- MnAl₂Br₂Cl₆ (space group C2/m, monoclinic): hybrid DFT (HSE06) largest magnitude of the magnetisation integrated over one Mn-centred atomic sphere 4.50 Bohr magnetons
- NaHgCrCl₆ (space group P3̄1c, trigonal): hybrid DFT (HSE06) largest magnitude of the magnetisation integrated over one Cr-centred atomic sphere 2.77 Bohr magnetons
- Mn₃O₄F₂ (space group C2/m, monoclinic): hybrid DFT (HSE06) largest magnitude of the magnetisation integrated over one Mn-centred atomic sphere 3.37 Bohr magnetons
- KCd2MnBr8 (space group P-1): hybrid DFT (HSE06) largest magnitude of the magnetisation integrated over one Mn-centred atomic sphere 4.04 Bohr magnetons
- La₃LuCu₂O₈ (space group P4mm, tetragonal): hybrid DFT (HSE06) largest magnitude of the magnetisation integrated over one Cu-centred atomic sphere 0.66 Bohr magnetons
- Mg₃VI₈ (space group R3̄m, rhombohedral): hybrid DFT (HSE06) largest magnitude of the magnetisation integrated over one V-centred atomic sphere 2.70 Bohr magnetons
- Sr₅Pa₃O₁₂ (space group P6̄2m, hexagonal): hybrid DFT (HSE06) largest magnitude of the magnetisation integrated over one Pa-centred atomic sphere 0.23 Bohr magnetons
- Cs₃KRu₂O₈ (space group P3̄m1, trigonal): hybrid DFT (HSE06) largest magnitude of the magnetisation integrated over one Ru-centred atomic sphere 0.81 Bohr magnetons, largest magnitude of the magnetisation integrated over one O-centred atomic sphere 0.18 Bohr magnetons
- Ba₅Fe₃W₂O₁₅ (space group C2/m, monoclinic): hybrid DFT (HSE06) largest magnitude of the magnetisation integrated over one Fe-centred atomic sphere 3.98 Bohr magnetons, largest magnitude of the magnetisation integrated over one O-centred atomic sphere 0.13 Bohr magnetons
- MgNiAu₂O₆ (space group C2/c, monoclinic): hybrid DFT (HSE06) largest magnitude of the magnetisation integrated over one Ni-centred atomic sphere 1.38 Bohr magnetons, largest magnitude of the magnetisation integrated over one O-centred atomic sphere 0.44 Bohr magnetons
- NaCd₂MoF₈ (space group Cmmm, orthorhombic): hybrid DFT (HSE06) largest magnitude of the magnetisation integrated over one Mo-centred atomic sphere 1.76 Bohr magnetons
- TlMnFe₂Cl₈ (space group P1, triclinic): hybrid DFT (HSE06) largest magnitude of the magnetisation integrated over one Mn-centred atomic sphere 4.40 Bohr magnetons, largest magnitude of the magnetisation integrated over one Fe-centred atomic sphere 3.91 Bohr magnetons, largest magnitude of the magnetisation integrated over one Cl-centred atomic sphere 0.17 Bohr magnetons
- KFe(HSO₄)(SO₄)·2H₂O (space group P1, triclinic): hybrid DFT (HSE06) largest magnitude of the magnetisation integrated over one Fe-centred atomic sphere 3.50 Bohr magnetons
- NpB₂O₆ (space group C2, monoclinic): hybrid DFT (HSE06) largest magnitude of the magnetisation integrated over one Np-centred atomic sphere 0.79 Bohr magnetons
- Ba₄Nb₄O₁₁ (space group Cmmm, orthorhombic): hybrid DFT (HSE06) largest magnitude of the magnetisation integrated over one Nb-centred atomic sphere 0.35 Bohr magnetons
- rock-salt cerium(III) nitride: hybrid DFT (HSE06) largest magnitude of the magnetisation integrated over one Ce-centred atomic sphere 0.87 Bohr magnetons